[r²SCAN and HSE06] Gd2Cu(SO4)2(TeO3)2 (space group P-1): maximum polar-mode LO frequency ωLO = 1249 cm^-1